Simulation summary

HSE06 hybrid DFT predicts that C₁₅H₁₂BrN₃O (space group P2₁) has a computed smallest direct gap of 3.76 eV and a computed Eg^SOC of 3.76 eV.
r2SCAN+U gives CaNiIn₂O₅ (space group Cmcm) a computed smallest direct gap of 2.60 eV.
HSE06 hybrid DFT predicts that BaY₂Se₄ (space group Cmcm) has a computed smallest direct gap of 2.07 eV, a computed Eg^SOC of 1.62 eV and a computed smallest direct gap including spin–orbit coupling (SOC) of 2.03 eV.
HSE06 hybrid DFT gives Sr₄P₂Te (space group Fd3̄m) a computed smallest direct gap of 2.09 eV, a computed Eg^SOC of 2.08 eV and a computed smallest direct gap including spin–orbit coupling (SOC) of 2.08 eV.
HSE06 hybrid DFT gives K5TaO4Cl2 (space group Amm2) a computed smallest direct gap of 5.31 eV, a computed Eg^SOC of 5.27 eV and a computed smallest direct gap including spin–orbit coupling (SOC) of 5.31 eV.
HSE06 hybrid DFT predicts that Cs₃Tl₃PbCl₈ (space group R3̄m) has a computed smallest direct gap of 4.43 eV, a computed Eg^SOC of 4.12 eV and a computed smallest direct gap including spin–orbit coupling (SOC) of 4.13 eV.
HSE06 hybrid DFT predicts that Tl₃Mg₂NpSe₆ (space group C2/m) has a computed smallest direct gap of 0.59 eV.
HSE06 hybrid DFT predicts that K3PuBr7 (space group Cm) has a computed smallest direct gap of 1.21 eV.
HSE06 hybrid DFT predicts that Na₂AgAsSe₄ (space group I4̄) has a computed smallest direct gap of 1.41 eV and a computed Eg^SOC of 1.39 eV.
GW (G₀W₀@r2SCAN) predicts that Sr3Ga3TaSi2O14 (space group P321) has a computed smallest direct gap of 6.75 eV, a VBM quasiparticle weight Z of 0.78, a quasiparticle residue at the bottom of the conduction band of 0.84, a computed Eg^SOC of 6.68 eV and a computed smallest direct gap including spin–orbit coupling (SOC) of 6.74 eV.
HSE06 hybrid DFT predicts that C₇H₇ClCuN (space group P2₁/c) has a computed smallest direct gap of 3.41 eV and a computed Eg^SOC of 3.36 eV.
HSE06 hybrid DFT gives BiP₃O₉ (space group P2₁/c) a computed smallest direct gap of 6.24 eV, a computed Eg^SOC of 5.12 eV and a computed smallest direct gap including spin–orbit coupling (SOC) of 5.15 eV.